Simulation summary

Within r²SCAN, MnNiZn (Imm2) (remark: metallic, and in good metals electrons carry most of the heat) is found to have a bulk over shear modulus of 2.45, a longitudinal sound speed of 5.14 km/s, a transverse sound speed of 2.64 km/s, a mean sound speed of 2.96 km/s, a Debye temperature of 378 K and a minimum lattice thermal conductivity of 1.1 W/(m K). O vacancy in HfV2O7 (Pa-3) (site 24d at 0.06 0.7 0.41, in the growth that favours it most) was studied in r2SCAN with HSE06 band edges (remark: further charges may be stable), where its formation energy with Fermi level at valence band top (charge +2) equals -3.96 eV and its formation energy with Fermi level at valence band top (charge +1) equals -0.80 eV. Within r2SCAN+rVV10, monoclinic CsYAs2S7 (C2, monoclinic) is found to have a nearest neighbours (As–S) of 2.14 Å, a nearest neighbours (Y–S) of 2.74 Å and a nearest neighbours (Cs–S) of 3.57 Å. triclinic Li2Ca4Si4O13 (P-1, triclinic) was studied in r²SCAN, where its nearest neighbours (Si–O) equals 1.60 Å, its nearest neighbours (Li–O) equals 1.83 Å and its nearest neighbours (Ca–O) equals 2.24 Å. Within r2SCAN+rVV10, NaLiNbBr6 (P-31c) is found to have a nearest neighbours (Nb–Br) of 2.58 Å, a nearest neighbours (Li–Br) of 2.69 Å and a nearest neighbours (Na–Br) of 2.92 Å. Aluminum on the gallium site (Al_Ga) (11-fold site) in monoclinic CoGa2 (P2_1/m, monoclinic) (1/24 substitution) was studied in r²SCAN, where its density of states within about 0.4 eV of the Fermi level equals 0.370 states/eV per atom. tetragonal LaCr2Si2C (P4/mmm, tetragonal) was studied in r²SCAN, where its shear modulus equals 102 GPa, its Young's modulus equals 247 GPa, its Poisson ratio equals 0.21, its density equals 5.74 g/cm³, its hydrostatic bulk modulus equals 140 GPa and its universal anisotropy index equals 0.14. Within SOGGA, HfZr3Ti3Sn (P3m1) is found to have a volume of 20 Å³ per atom. The (001) surface of diopside (CaMgSi2O6) (C2/c) (ending in half a plane of O over O, from the bulk band edges) was studied in HSE, where its surface ionization energy equals 8.3 eV. Within r2SCAN+rVV10, orthorhombic CsP7 (Pbcm, orthorhombic) (temp. 600 K) is found to have a frequency below which heat is carried (50%) of 113 cm-1 and a frequency below which heat is carried (90%) of 265 cm-1. monoclinic Ag5ScF8 (C2, monoclinic) was studied in r²SCAN (remark: signs depend on the cell's orientation), where its second-harmonic coefficient (d16) equals -4.25 pm/V, its second-harmonic coefficient (d22) equals -2.58 pm/V, its second-harmonic coefficient (d23) equals -1.03 pm/V and its second-harmonic coefficient (d14) equals 0.56 pm/V. Within GW (G0W0 from HSE06), trigonal Na6Cd2O2(O2)3 (P3m1, trigonal) is found to have a computed band gap of 2.9 eV. An interstitial zinc atom (Zn_i) in monoclinic ordered AgGaSe1.5S0.5 (C2, monoclinic) was studied in r2SCAN, against HSE06's band edges, where its defect's donor level, below the conduction-band bottom equals 0.35 eV and its defect's deepest level, from the nearer band edge equals 0.35 eV. Within r²SCAN, MgAlH5 (C2221) is found to have a hole mass (along c) of 0.93 m_e, a hole mass (along a) of 0.94 m_e and a hole mass (along b) of 1.9 m_e. Electrons in trigonal Ba2NiPtO6 (P-3m1, trigonal) was studied in r2SCAN+U+SOC (remark: The undoped crystal's own electrons and holes change the coefficient by 10 μV/K or more up to 10¹⁸ per cm³ at 900 K, and the second set's often at heavier doping and lower temperature too. Those values hang on the gap, and on giving electrons and holes the same relaxation time. HSE06 gives these bands a gap of 2.47 eV), where its highest power factor over relaxation time (300 K) equals 14 ×10¹⁰ W/(m K² s), its highest power factor over relaxation time (600 K) equals 25 ×10¹⁰ W/(m K² s) and its highest power factor over relaxation time (900 K) equals 31 ×10¹⁰ W/(m K² s). Within r²SCAN, TaInAl2 (I4/mmm) is found to have a formation energy of -0.1 eV per atom. monoclinic Cs2WO(O2)F4 (Cc, monoclinic) was studied in r2SCAN+rVV10, where its depth of the self-trapped hole's level equals 2.78 eV and its hole self-trapping energy equals 1.28 eV. Within r2SCAN+rVV10, monoclinic AsSe2 (C2, monoclinic) is found to have a non-polar reference's energy above the crystal of 22.0 meV/atom. Within r2SCAN+rVV10, C7H9N (Fdd2) is found to have a mean Bader basin volume (C) of 10.6 Å³, a mean Bader basin volume (H) of 6.9 Å³ and a mean Bader basin volume (N) of 15.1 Å³. monoclinic Ba2Yb(BO3)2Cl (P2_1/m, monoclinic) was studied in r²SCAN, where its hole mass (along b) equals 3.0 m_e and its hole mass (at 3° from a) equals 7.7 m_e. Within HSE06+SOC, holes in monoclinic Ba2CaGa2As4 (C2/m, monoclinic) is found to have a Seebeck coefficient at 900 K (doping 1e+18 per cm³) of -122 μV/K, a Seebeck coefficient at 900 K (doping 1e+19 per cm³) of 147 μV/K, a Seebeck coefficient at 900 K (doping 1e+20 per cm³) of 304 μV/K and a Seebeck coefficient at 900 K (doping 1e+21 per cm³) of 122 μV/K. tetragonal FrKN4 (I4_1/amd, tetragonal) was studied in r²SCAN, where its field gradient Vzz (Fr) equals 2.85 ×10²¹ V/m², its field gradient's asymmetry (Fr) equals 0.00, its field gradient Vzz (K) equals 1.89 ×10²¹ V/m², its field gradient's asymmetry (K) equals 0.00, its quadrupole coupling size (K) equals 2.75 MHz and its highest NQR line (K) equals 1.38 MHz. Within HSE, NiGe(212)/Ge(001), H interstitial at the interface (incorporated dose: 1.55x10^14 at/cm2) (remark: the contact is strongly strained; an idealized interface; the same calculation in r2SCAN failed its lab check) is found to have an energy relative to the main interface site (as an interstitial, in the interior of Ge) of 1.59 eV, an energy relative to the main interface site (as an interstitial, in the interface) of 0.00 eV and an energy relative to the main interface site (as an interstitial, in the interior of NiGe) of 0.58 eV. Within r2SCAN+SOC, trigonal Zn3SnS2F6 (P-3m1, trigonal) is found to have a valence spin splitting of 0.00 meV, a valence spin splitting coefficient α of 0.00 eV Å, a conduction spin splitting of 0.00 meV and a conduction spin splitting coefficient α of 0.00 eV Å. tetragonal CuGa2AsTe2 (I-4m2, tetragonal) was studied in r²SCAN, where its hole mass (harmonic mean over directions) equals 0.112 m_e. Within r²SCAN, Y10FeNiTe8 (P4/m) is found to have a volume of 29 Å³ per atom. Within HSE06+SOC, monoclinic NbO2 (C2/m, monoclinic) is found to have a undoped conductivity over relaxation time (best conducting, 300 K) of 0.0074 ×10¹⁸ per Ω m s, a undoped conductivity over relaxation time (best conducting, 600 K) of 0.53 ×10¹⁸ per Ω m s, a undoped conductivity over relaxation time (best conducting, 900 K) of 2.7 ×10¹⁸ per Ω m s, a undoped conductivity over relaxation time (second, 300 K) of 0.0073 ×10¹⁸ per Ω m s, a undoped conductivity over relaxation time (second, 600 K) of 0.43 ×10¹⁸ per Ω m s and a undoped conductivity over relaxation time (second, 900 K) of 1.8 ×10¹⁸ per Ω m s. monoclinic K2ErYTe4 (P2/m, monoclinic) was studied in r2SCAN+rVV10 shifted to the HSE06 gap (remark: 4f levels left out), where its computed onset above band gap equals 0.99 eV, its onset of direct absorption at 10 per μm equals 2.99 eV, its direct absorption at 589 nm equals 0.00 per μm and its efficiency of an ideal solar cell 0.5 μm thick by direct absorption equals 3.6 %. Within DD-RSH-CAM, RbNiO6I (P312) (at 4.5 GPa) is found to have a computed band gap of 4.8 eV. Sr2YS3 (P-3m1) was studied in r²SCAN, where its absorption of a small sphere in water (400 to 700 nm) equals 7.1 μm²/μm³ and its absorption of a small sphere in water (700 to 1350 nm) equals 31 μm²/μm³. monoclinic Cd3In4Se9 (C2, monoclinic) was studied in r2SCAN+rVV10, where its density equals 5.50 g/cm³, its energy above competing phases equals 9 meV/atom and its cohesive energy equals 3.14 eV/atom. Within r²SCAN, orthorhombic CaY3Au2 (Pmc2_1, orthorhombic) is found to have a states at Fermi level with spin-orbit coupling of 0.86 per eV per atom.